Simulation summary

CoU2O6 (#71) was studied in r2SCAN+U, where its formation enthalpy equals -3.04 eV per atom.
TiRuNiSi2 (#119) was studied in LAK (remark: doubtful: it includes the strain energy of another functional's geometry), where its formation enthalpy equals -0.53 eV per atom.
Hf2ZrTiS2Se6 (Cm) was studied in rev-vdW-DF2, where its formation enthalpy equals -1.39 eV per atom.
Within r2SCAN+rVV10, RbBi3O4Cl2 (P4/mmm) is found to have a formation enthalpy of -1.59 eV per atom.
When Be3N2 (Ia-3) is measured, the formation enthalpy is -588.27 kJ/mol, or -1.2194 eV/atom (298 K). beryllium nitride (#160) was studied in r2SCAN+rVV10, where its formation enthalpy equals -1.21 eV per atom.
Within DFT-PBE, ZrWC (P3m1) is found to have a formation enthalpy of -0.39 eV per atom.
In experiments on MoO3 (molybdite, Pnma), the formation enthalpy is -1.9308 eV/atom (298.15 K). MoO3 (Pm-3m) (no spin) was studied in r2SCAN+rVV10, where its formation enthalpy equals -1.97 eV per atom.
Within DFT (r2SCAN), Rb2Pb2Te3 (#199) is found to have a formation enthalpy of -0.75 eV per atom.
Within hybrid DFT (HSE06), LuCu5S4 (#13) is found to have a formation enthalpy of -0.78 eV per atom.
SrNiSn3 (#107) was studied in DFT-PBE, where its formation enthalpy equals -0.43 eV per atom.
LiYH2O (P4/mbm) was studied in DFT (r2SCAN), where its formation enthalpy equals -1.56 eV per atom.
Within r2SCAN+U, RbPdVF6 (F-43m) is found to have a formation enthalpy of -2.57 eV per atom.
Within DFT (r2SCAN), KHgSnF6 (#2) is found to have a formation enthalpy of -2.54 eV per atom.
LuRhZn2 (Fm-3m) was studied in r2SCAN+rVV10, where its formation enthalpy equals -0.46 eV per atom.
Y2TeO6 (#150) was studied in hybrid DFT (HSE06), where its formation enthalpy equals -2.64 eV per atom.
Experiment gives Ni3Ge (Pm-3m) a formation enthalpy of -117 kJ/mol. L12 Ni3Ge was studied in DFT (r2SCAN), where its formation enthalpy equals -0.26 eV per atom.